perovskite ScYO3 / a learned potential, harmonic, on a structure that the potential relaxed and DFT didn't / MLIP ratio of the top to the bottom of the first phonon gap (1 if gapless) 1.05 / ZPE (MLIP) 65.5 meV atom⁻¹ / vibrational contribution to the entropy at T = 298 K (ML potential) 92.0 J/(mol K)
MgZr [Pm-3m] / a learned potential, harmonic, on a structure that the potential relaxed and DFT didn't / MLIP ratio of the top to the bottom of the first phonon gap (1 if gapless) 1.59 / ZPE (MLIP) 34.5 meV atom⁻¹ / vibrational contribution to the entropy at T = 298 K (ML potential) 63.4 J/(mol K)
rhombohedral TaLiH4 [R-3m, rhombohedral], element: H / PET-MAD, harmonic, on a structure that the potential relaxed and DFT didn't / MLIP ratio of the top to the bottom of the first phonon gap (1 if gapless) 2.12 / ZPE (MLIP) 157.7 meV atom⁻¹ / vibrational contribution to the entropy at T = 298 K (ML potential) 64.2 J/(mol K) / average vibrational frequency of H from a machine-learning potential 1171 cm-1 / MLIP-predicted mean force constant ⟨k⟩ of H atoms 86 N/m / rms displacement of H along one axis at 0 K from a machine-learned potential 0.1255 Å
monoclinic BeBiCl5 [C2/c, monoclinic] / PET-MAD, harmonic, on a structure that the potential relaxed and DFT didn't / MLIP ratio of the top to the bottom of the first phonon gap (1 if gapless) 1.03 / ZPE (MLIP) 37.6 meV atom⁻¹ / vibrational contribution to the entropy at T = 298 K (ML potential) 247.8 J/(mol K)